Task: estimate the r2SCAN result for La2P4O13 in C2221.
Answer: volume per atom 15 Å^3/atom

Q: What does r2SCAN give for Si(111)/TiSi(001) heterointerface with In atoms occupying Si sites (1.95×10¹⁴ atoms/cm²) (remark: a nearly equal site gives another shift; the contact is strongly strained; an idealized interface; this method failed its lab check)?
A: The impurity energy at the interface relative to the Si interior is -0.88 eV, the energy to transfer the dopant from the TiSi interior to the interface is -0.96 eV and the dopant energy difference (TiSi interior minus Si interior) is 0.08 eV.

Q: What does r2SCAN give for the (103) LaZnPO surface in P4/nmm (remark: may be polar)?
A: The surface energy γ is 0.9 J m-2.

Q: What does r2SCAN give for Na3GaB4O9 in P21/m (T = 300 K)?
A: The lattice thermal conductivity is 3.0 W/(m K), the isotope-pure lattice thermal conductivity (LTC) is 3.1 W/(m K), the polycrystalline lattice thermal conductivity (100 nm grain size) is 2.3 W/(m K), the lattice thermal diffusivity is 1.3 mm²/s, the isochoric heat capacity per unit volume is 2.37 MJ/(m³ K) and the mode-heat-capacity-weighted average anharmonic linewidth as a percentage of frequency is 2.4.

Q: What does r2SCAN+rVV10 give for single-layer zirconium trisulfide/titanium (11-20) (remark: the sheet didn't stay whole)?
A: The unrelaxed work of separation W_sep is 6.389 J m-2, the interlayer spacing at the contact is 1.529 Å, the work function Φ of the contact is 3.299 eV and the vacuum-level shift ΔE_vac upon sheet adsorption is 1.299 eV.

Task: estimate the r2SCAN+U result for spinel MnFe2O4 in Fd-3m.
Answer: principal component of the electric field gradient at the manganese site 0.00 ×10²¹ V/m², principal component of the electric field gradient at the iron site -2.42 ×10²¹ V/m², ηQ(Fe) 0.00, principal component of the electric field gradient at the oxygen site 0.83 ×10²¹ V/m², ηQ(O) 0.00 and modulus of the oxygen nuclear quadrupole coupling e²Qq/h 0.512 MHz

Task: estimate the r2SCAN result for LaCuSnS3 in P21/m.
Answer: normalized first moment of the occupied Sn 5s projected density of states about the VBM -6.00 eV, Sn 5p orbital occupancy per atom 1.5, S 3p orbital occupancy per atom 4.7 and normalized first moment of the occupied S 3p projected density of states about the VBM -3.28 eV

Task: estimate the r2SCAN result for Ba2Sr3Ca9 in Immm.
Answer: ηQ(Ba) 0.15

Task: estimate the r2SCAN+SOC result for the (101) surface of Sc2RuZn2 in I4/mmm (6.3 Å film).
Answer: density of states N(E) averaged over approximately EF ± 0.2 eV 0.701 states/eV per atom

Q: What does GLLB-SC give for vacancy-ordered double perovskite cesium hexaiodotellurate?
A: The calculated minimum direct band gap is 2.844 eV.

Task: estimate the r2SCAN result for LaPd5 in P6/mmm.
Answer: intermediate principal plasma energy normalized to the largest 0.82, integrated solar absorptance A_sol of an optically flat surface 40 %, daylight transmittance at a film thickness of 10 nm 21 %, plasmonic figure of merit −ε′/ε″ at 633 nm 0.10, 633 nm reflectivity 59 % and reflectance difference between polarizations at 633 nm 8 points

Q: What does HSE06 with r2SCAN's spin-orbit shift give for a bilayer with MoTeSe on top of Mo0.25W0.75S2?
A: The calculated band gap Eg of Mo0.25W0.75S2 is 2.048 eV and the calculated band gap Eg of MoTeSe is 1.592 eV.